First-principles data

hexagonal RhZn<sub>2</sub>Ga (space group P6<sub>3</sub>/mmc, no. 194) by r²SCAN => volume of the unit cell (8 atoms) 120.9 Å³, volume per atom 15.11 Å³
tetragonal Hg<sub>2</sub>MgS<sub>2</sub>Se (space group I-4m2, no. 119) by PET-MAD-S 1.6 (machine-learned potential) => volume of the unit cell (Z = 2) 312.6 Å³
orthorhombic Cu<sub>2</sub>NiTeO<sub>6</sub> (space group Ibca, no. 73) by r2SCAN+U => unit cell volume 871.2 Å³, number of formula units Z 8
hexagonal Sc<sub>2</sub>CuAg<sub>3</sub>Al<sub>6</sub> (space group P-6m2, no. 187) by r²SCAN => cell volume V (12 atoms) 207.4 Å³, volume per atom 17.29 Å³